## Fe2MgSiP (I4mm, tetragonal), at the lattice parameters of CdFe2SiP
PBEsol results
lowest zone-center optical phonon frequency (negative if imaginary): 180.1 cm⁻¹

## K3In2Cl5 (I4/mmm)
PET-OMat-S (machine-learned potential) results
lowest zone-center optical phonon frequency (negative if imaginary): 20.93 cm⁻¹

## NaBiSn2O6 (R3)
HSE06 results
lowest zone-center optical phonon frequency (negative if imaginary): 119.7 cm⁻¹

## Cd3Be2Se5 (R3m, rhombohedral), at the lattice parameters of Be2Zn3Se5
MACE-MPA-0 (machine-learned potential) results
lowest zone-center optical phonon frequency (negative if imaginary): -26.40 cm⁻¹